tetragonal CoAgAl2 [P4/mmm] | r²SCAN | bulk elastic modulus: 135 GPa